Simulation summary

Task: estimate the r2SCAN+rVV10 result for CaPb₄Se₅ (I4/mmm, no. 139).
Answer: calculated bandgap 0.9 eV

Task: estimate the r2SCAN+rVV10 result for SrUHfS₆ (P3̄1c, no. 163).
Answer: calculated E_g^dir (with SOC) 1.09 eV

Task: estimate the r2SCAN+rVV10 and r2SCAN result for BiAsTeSe2 (R3m).
Answer: maximum thickness-shear electromechanical coupling coefficient k² 2.9 %, maximum effective transverse piezoelectric stress constant of a clamped thin film 0.54 C m⁻² and energy harvesting figure of merit in the optimum orientation 0.69 GPa

Task: estimate the r2SCAN meta-GGA result for K3NaCd2F9 (P-3m1).
Answer: electron occupation of the 3p subshell per potassium atom 6.0, normalized first moment of the occupied K 3p projected density of states about E_F -10.77 eV, electron occupation of the 4d subshell per cadmium atom 9.8, normalized first moment of the occupied Cd 4d projected density of states about E_F -5.55 eV, electron occupation of the 2p subshell per fluorine atom 5.7 and normalized first moment of the occupied F 2p projected density of states about E_F -1.82 eV

Q: What does HSE06 hybrid DFT give for RbCaMn2Br8 (P-3)?
A: The calculated E_g (one spin channel) is 5.60 eV.

Q: What does r2SCAN meta-GGA give for BaAlSn (Pnma)?
A: The electron occupation of the 5p subshell per barium atom is 6.0, the normalized first moment of the occupied Ba 5p projected density of states about E_F is -14.17 eV, the electron occupation of the 3p subshell per aluminum atom is 2.2, the normalized first moment of the occupied Al 3p projected density of states about E_F is -2.98 eV, the electron occupation of the 5s subshell per tin atom is 1.5 and the normalized first moment of the occupied Sn 5s projected density of states about E_F is -7.34 eV.

Task: estimate the r2SCAN+rVV10 result for C₄H₈CaO₁₀P₂ (P2/c, no. 13).
Answer: energy above hull (E_hull) 122 meV/atom, cohesive energy E_c 4.90 eV atom⁻¹ and calculated density 2.15 g cm⁻³

Task: estimate the r2SCAN + SOC result for electrons in Li2BeH4 (P21/c).
Answer: Seebeck coefficient at 600 K and a carrier concentration of 1e+18 cm⁻³ -550 μV K⁻¹, Seebeck coefficient at 600 K and a carrier concentration of 1e+19 cm⁻³ -353 μV K⁻¹, Seebeck coefficient at 600 K and a carrier concentration of 1e+20 cm⁻³ -172 μV K⁻¹ and Seebeck coefficient at 600 K and a carrier concentration of 1e+21 cm⁻³ -51 μV K⁻¹

Q: What does r2SCAN+U give for SrMnP₂O₇ (P2₁/c, no. 14)?
A: The constant-volume specific heat capacity at 298 K is 0.581 J/g·K.

Task: estimate the r2SCAN meta-GGA result for ordered Ta₁.₅Nb₁.₅Rh (R32, no. 155).
Answer: density of states at the Fermi energy 0.45 per eV per atom

Task: estimate the SevenNet-0 (machine-learned potential) result for ordered LaTiHf₀.₅Zr₀.₅Pt₂ (C222, no. 21) (remark: doubtful: it relaxed to a cell whose proportions differ from the given one's by over 8%).
Answer: enthalpy of formation -0.9 eV atom⁻¹

Q: What does r2SCAN meta-GGA give for LiAg₃O₂ (Ibam, no. 72)?
A: The electric field gradient V_zz at Li is -0.186 ×10²¹ V/m², the η_Q(Li) is 0.27, the Li quadrupolar coupling constant C_Q (absolute value) is 0.180 MHz, the highest-frequency Li NQR line is 0.091 MHz, the electric field gradient V_zz at O is 2.20 ×10²¹ V/m² and the η_Q(O) is 0.20.

Q: What does r2SCAN+rVV10 shifted to the HSE06 gap give for C₆H₆FN (Pca2₁, no. 29)?
A: The direct absorption edge (α = 1 μm⁻¹) is 3.78 eV, the calculated excess of the optical onset over the energy gap is 0.14 eV, the direct absorption edge (α = 10 μm⁻¹) is 4.19 eV, the α_dir(589 nm) is 0.00 per μm and the maximum theoretical PV efficiency for a 0.5-micrometer-thick absorber (direct absorption only) is 0.4 %.

Q: What does HSE06 hybrid DFT give for a (010)-oriented surface of LaTaO₄ (Cmc2₁, no. 36) (outermost layer O, subsurface La, from the bulk band edges)?
A: The surface electron affinity (EA) is 2.2 eV.

Q: What does r2SCAN meta-GGA give for KScS₂ (R3̄m, no. 166)?
A: The Bader partial charge averaged over K sites is 0.80 e, the Bader partial charge averaged over Sc sites is 1.90 e and the Bader partial charge averaged over S sites is -1.35 e.

Task: estimate the r2SCAN+rVV10 result for RbCdGeAs₂ (P1̄, no. 2).
Answer: stiffness matrix element C11 35.9 GPa, stiffness matrix element C12 16.2 GPa, stiffness matrix element C13 17.3 GPa, stiffness matrix element C22 56.8 GPa, stiffness matrix element C23 17.3 GPa and stiffness matrix element C33 81.7 GPa